FeNi5 in Pmmm by DFT (PBEsol) -> distance from iron to the furthest atom in its first coordination sphere 2.463 Å
K2AcNpSe4 in P2/m by r2SCAN+rVV10 -> CBM effective mass 0.61 m_e
CuAsO4 in C2/c by DFT (r2SCAN) -> Vzz(Cu) -15.6 ×10²¹ V/m², asymmetry parameter of the electric field gradient at Cu 0.05, modulus of the copper nuclear quadrupole coupling e²Qq/h 83.0 MHz, highest zero-field quadrupole resonance frequency of the Cu nuclei 41.5 MHz, Vzz(As) -2.44 ×10²¹ V/m², asymmetry parameter of the electric field gradient at As 0.60
CH3CoNa3O7P2 in P21/m by r2SCAN+rVV10 -> computed smallest direct band-gap energy Eg,dir 1.81 eV
Fe4Co5 in I4/mmm by DFT (r2SCAN) -> E_form -0.2 eV/atom
Li(H2S)(SH) in C2/m by r2SCAN+rVV10 -> shortest H–S bond length 1.35 Å, shortest Li–S bond length 2.43 Å
YNbPd2Sn2 in Pmn21 by hybrid DFT (HSE06) -> computed smallest direct band-gap energy Eg,dir 0.70 eV, computed SOC-corrected band gap 0.54 eV, computed minimum direct band gap with spin-orbit coupling 0.69 eV
Cs4K2BiAs in P-6m2 by r2SCAN+rVV10 -> energy above the ground-state hull 17 meV/atom, cohesive energy 1.82 eV/atom, theoretical density 3.92 g cm⁻³, ΔEf with SOC -0.494 eV/atom